r2SCAN+rVV10 predicts that Tl2HgHfCl6 (R3) has an EFG asymmetry (Hf) of 0.00.
r2SCAN+U+rVV10 predicts that rhombohedral Cs3K3MnCl8 (R-3m) has a magnitude of e²qQ/h at the K site of 2.48 MHz, a max. NQR freq. (K) of 1.27 MHz, an electric field gradient V_zz at Mn of 0.35 ×10²¹ V/m², an EFG asymmetry (Mn) of 0.00, a magnitude of e²qQ/h at the Mn site of 2.76 MHz and a max. NQR freq. (Mn) of 0.829 MHz.
r2SCAN+rVV10 gives rhombohedral KBiS2 (10-14) grown on cubic NaI (110) an ideal work of separation (W_sep) of 0.272 J/m^2, a minimum interfacial distance of 2.87 Å and an interfacial dipole shift of -0.734 eV.
r2SCAN gives Ca2Pd4InSn3 (P-4m2) a volume-specific absorption cross-section σ_abs/V of a small sphere in H₂O (400–700 nm) of 36 μm²/μm³ and a volume-specific absorption cross-section σ_abs/V of a small sphere in H₂O (700–1350 nm) of 4.9 μm²/μm³.
r2SCAN+rVV10 gives the (110) surface plane of monoclinic Na2InAlSn4 (P2_1) (remark: may be polar) a γ_surf of 0.68 J/m^2.
r2SCAN predicts that hexagonal Pu3PtIn3Ge2 (P-62m) has an average partial charge on plutonium by Bader partitioning of 1.23 e, an average partial charge on platinum by Bader partitioning of -1.54 e, an average partial charge on indium by Bader partitioning of 0.13 e and an average partial charge on germanium by Bader partitioning of -1.26 e.
GFN1-xTB (tight binding) predicts that AgCu2I4 (C2) has a V/N of 32.8 A^3/atom.
r2SCAN predicts that the (010) surface plane of monoclinic Ag3SnP7 (P2_1/m) (outermost layer Ag, subsurface 2 P, from the bulk band edges) has a valence band maximum below the vacuum level of 5.04 eV.
r2SCAN gives tetragonal Ca2Mg3InZn6 (I4mm) a crystallographic density D_x of 4.609 g/cc, an average nearest-neighbor distance ⟨d_NN⟩ of 2.886 Å, a lattice parameter a of 4.848 Å, a unit-cell parameter c of 20.24 Å, a Mg–neighbour distance averaged over the 14 closest atoms of 3.084 Å and an In–neighbour distance averaged over the 14 closest atoms of 3.107 Å.
r2SCAN + SOC gives holes in AgBF4 (Pnma) (remark: The holes are so heavy that they may hop rather than move in bands, which the calculation assumes) an absolute Seebeck coefficient S(T = 900 K) at doping level N = 1e+18 cm⁻³ of 910 μV/K, an absolute Seebeck coefficient S(T = 900 K) at doping level N = 1e+19 cm⁻³ of 712 μV/K, an absolute Seebeck coefficient S(T = 900 K) at doping level N = 1e+20 cm⁻³ of 513 μV/K and an absolute Seebeck coefficient S(T = 900 K) at doping level N = 1e+21 cm⁻³ of 314 μV/K.
r2SCAN predicts that HfTiCSb (P-6m2) has a centroid of the occupied Sb 5s PDOS (E_F = 0) of -10.04 eV, an occupation n_5p per Sb atom of 3.5 and a centroid of the occupied Sb 5p PDOS (E_F = 0) of -3.69 eV.
optB86b-vdW gives cubic Cu3Mg (Pm-3m) an E_form of -0.06 eV atom⁻¹.
r2SCAN+rVV10 predicts that MgHg2S3 (Imm2) has a 11 component of the elastic stiffness tensor in Voigt notation of 88.6 GPa, a 12 component of the elastic stiffness tensor in Voigt notation of 41.3 GPa, a 13 component of the elastic stiffness tensor in Voigt notation of 56.4 GPa, a 22 component of the elastic stiffness tensor in Voigt notation of 87.0 GPa, a 23 component of the elastic stiffness tensor in Voigt notation of 54.8 GPa and a 33 component of the elastic stiffness tensor in Voigt notation of 70.6 GPa.
r2SCAN gives cubic MnCo3 (Fm-3m) a real permittivity ε′ at 633 nm of -13 and an imaginary part of the dielectric function at 633 nm of 22.
PBEsol predicts that cubic AcCrO3 (Pm-3m) has a magnetic moment of 0.00 μB/atom.
r2SCAN+rVV10 predicts that amorphous Hf46Si39La15 oxide (remark: a learned potential made the glass) has a dens. of 6.019 g/cc, an E-modulus of 94.718 GPa, an average number of nearest neighbors per cation of 5.495, an average bond length d_avg of 2.049 Å and an energy of formation ΔE_f of -3.422 eV atom⁻¹.